Calculated properties

Calculations on hexagonal TlAgTe in P-6m2, #187 with PBEsol yield a unit-cell volume (3 atoms) of 87.25 Å³.
Calculations on orthorhombic Mg2Cd2SeTe3 in Amm2, #38 with PET-MAD-S 1.6 (machine-learned potential) yield a conventional cell volume of 521.7 Å³ and a number of formula units Z of 2.
Calculations on orthorhombic RbAuO2 in Cmcm, #63 with PBEsol+D3(BJ) (remark: doubtful: it relaxed to a cell whose proportions differ from the given one's by over 8%) yield a volume of the unit cell (16 atoms) of 317.8 Å³.
With r2SCAN+rVV10, we obtain for monoclinic Rb2CdAsH in P2_1/m, #11 a conventional cell volume of 299.0 Å³ and a number of atoms in the cell of 10.
With r²SCAN, we obtain for rhombohedral Ti2Co3Al in R-3m, #166 a conventional cell volume (hexagonal axes) of 227.3 Å³, a number of atoms in the cell of 18 and a volume per atom of 12.63 Å³.
Calculations on monoclinic Cs2IrH4F10 in P2_1/c, #14 with r²SCAN yield a cell volume (Z = 2) of 510.3 Å³.
Calculations on trigonal PdPtSb2 in P-3m1, #164 with HISS yield a unit-cell volume (Z = 1) of 81.39 Å³.
Calculations on Mg2Cd3ZnSe6 in P-4m2 with PBEsol yield a cell volume V of 317.1 Å³ and a number of formula units Z of 1.
With PBEsol, we obtain for orthorhombic W2CuPt in Pmmm, #47 a unit cell volume of 57.49 Å³ and a number of formula units Z of 1.
Calculations on monoclinic ordered W0.5Mo0.5Se2 in Cm, #8 with rVV10 yield a unit-cell volume (12 atoms) of 256.2 Å³.
Calculations on Ba3O2Te in P-3m1 with PBEsol yield a unit cell volume (Z = 1) of 157.4 Å³ and a volume per atom of 26.23 Å³.
Calculations on trigonal Ga6P2BiSb3 in P3m1, #156 with PBEsol yield a unit cell volume (12 atoms) of 313.2 Å³.